DFT results

Q: What does a dielectric-dependent hybrid + SOC give for SrZrO3/LaScO3 on SrZrO3(001)?
A: The valence-band edge of SrZrO3 above that of LaScO3 is -0.545 eV, the calculated Eg(SrZrO3) is 5.93 eV and the calculated Eg(LaScO3) is 6.09 eV.